First-principles data

compound	symmetry	functional	result
LaCm<sub>3</sub>Co<sub>8</sub>	No. 115	DFT (r2SCAN)	E<sub>form</sub> -0.01 eV/atom
Hg1 K2 O4 Pb1	No. 10	DFT (LDA)	min. optical phonon freq. at Γ (imag. as negative) 50.96 cm^-1